Computed values

formula	symmetry	theory	calculated band gap [eV]
SrGe2O5	No. 55	HSE06	4.17